Calculated properties

At the r2SCAN+D3(BJ) level, Zr2HfS2Te4 (Cm) shows a density of states within about 0.4 eV of the Fermi level of 0.211 states/eV per atom.
According to r2SCAN, GaCuLa6 (I4/mmm) has a nearest neighbours (La–Cu) of 3.20 Å, a nearest neighbours (La–Ga) of 3.20 Å and a nearest neighbours (La–La) of 3.41 Å.
At the r2SCAN level, Ga9Rh2La3 (Immm) shows an electrons per atom (filled shells, Ga 4s) of 1.0, a band centre from the Fermi level (filled shells, Ga 4s) of -6.80 eV, an electrons per atom (filled shells, Ga 4p) of 2.0 and a band centre from the Fermi level (filled shells, Ga 4p) of -3.16 eV.
According to r2SCAN, NiCo3Zr2 (R-3m) has a net magnetic moment of 0.55 μB per atom.
At the r2SCAN level, δ1-lithium zinc orthophosphate (at 600 kelvin) shows a lattice thermal conductivity (a) of 2.9 W/(m K), a lattice thermal conductivity (b) of 3.6 W/(m K) and a lattice thermal conductivity (c) of 3.4 W/(m K).
According to HSE12, SnSi2 (I-4m2) (under 2 GPa pressure) has a calculated smallest direct gap of 1.015 eV.
At the r2SCAN level, the Sn2RhMg (101) surface (Pnma) shows a work function of 4.03 eV.
According to r2SCAN, Y5Se4S (I4/mmm) has a reflectance (450 nm) of 25 %, a reflectance (550 nm) of 61 %, a reflectance (633 nm) of 74 % and a reflectance (650 nm) of 75 %.
According to r2SCAN, Sc5As2 (C2/c) has an electrons per atom (filled shells, Sc 3d) of 1.9, a band centre from the Fermi level (filled shells, Sc 3d) of -1.49 eV, an electrons per atom (filled shells, As 4s) of 1.6, a band centre from the Fermi level (filled shells, As 4s) of -11.74 eV, an electrons per atom (filled shells, As 4p) of 4.1 and a band centre from the Fermi level (filled shells, As 4p) of -3.81 eV.
According to r2SCAN, SnZnHf4N2 (P-6m2) has an interband ε2 (0.5 eV) of 62, an interband ε2 (0.75 eV) of 35, an interband ε2 (1 eV) of 37, an interband ε2 (1.25 eV) of 41, an interband ε2 (1.5 eV) of 29 and an interband ε2 (2 eV) of 17.
At the HSE06 level, Sn2Ge3Se6 (C2) shows a volume of 26.4 Å³ per atom.
According to r2SCAN+rVV10 with HSE06 band edges, the cubic MgAl2O4(110)/tetragonal InGaSb2(100) [zincblende (110)] heterointerface has a valence offset (film less substrate) of -3.63 eV and a conduction offset (film less substrate) of 3.53 eV.
According to r2SCAN+SOC, the Zn5Cu4Ag (110) surface (P4/mmm) (d_slab = 8.1 Å) (remark: doubtful) has a density of states within about 0.2 eV of the Fermi level of 0.259 states/eV per atom.
According to HSE06 + spin-orbit coupling, hole carriers in Ba3Te2Se (P-3m1) has a Seebeck coefficient at 300 K (doping 1e+18 per cm³) of 430 μV/K, a Seebeck coefficient at 300 K (doping 1e+19 per cm³) of 244 μV/K, a Seebeck coefficient at 300 K (doping 1e+20 per cm³) of 113 μV/K and a Seebeck coefficient at 300 K (doping 1e+21 per cm³) of 35 μV/K.
At the r2SCAN+rVV10 level, SnGeTe2 (R3m) shows an electron mass (in the ab plane) of 0.24 m_e and an electron mass (along c) of 0.18 m_e.
According to r2SCAN+rVV10 with HSE06 band edges, Sn on In's site in InGaAs2 (I-42d) (remark: further charges may be stable) has a transition level above valence band (+1/0) of 0.86 eV and a transition level below conduction band (+1/0) of 0.00 eV.
At the r2SCAN+rVV10 level, AuCl (I41/amd) shows an elastic constant (C11) of 29.8 GPa, an elastic constant (C12) of 15.5 GPa, an elastic constant (C13) of 20.9 GPa, an elastic constant (C33) of 52.8 GPa, an elastic constant (C44) of 2.2 GPa and an elastic constant (C66) of 2.3 GPa.
At the r2SCAN level, Mg2SnGeP4 (I-4) shows a rms displacement along one axis (Sn, 0 K) of 3.8 pm and a rms displacement along one axis (Sn, 300 K) of 9.1 pm.
According to r2SCAN, Ru2As3P (Pm) has a shear modulus of 126 GPa, a Young's modulus of 303 GPa, a Poisson ratio of 0.20, a density of 7.78 g/cm³, a hydrostatic bulk modulus of 168 GPa and a universal anisotropy index of 0.46.
According to r2SCAN, Al2SrBa2Ge2 (Immm) has an interband ε2 (3 eV) of 14 and an interband ε2 (5 eV) of 6.1.
At the r2SCAN level, SnFr2Cl4 (I4/mmm) (lattice fixed to that of Fr2GeCl4) shows a mean distance to the nearest neighbour of 2.922 Å and a mean distance from the Sn site to its 6 nearest neighbours of 2.711 Å.
According to r2SCAN, magnesium indate (MgIn2O4) (Cm) has an electron mass (at 9° from the normal to the ab plane) of 0.28 m_e and an electron mass (across that direction) of 0.25 m_e.
At the r2SCAN level, Ga2PtIr (P4/mmm) shows a mean Bader charge (Ir) of -0.90 e, a mean Bader charge (Pt) of -0.76 e and a mean Bader charge (Ga) of 0.83 e.
According to r2SCAN+rVV10 with HSE06 band edges, O on the P site in In3CuP2Te2 (P-4m2) (remark: further charges may be stable) has a transition level above valence band (0/-1) of 0.23 eV and a transition level below conduction band (0/-1) of 0.57 eV.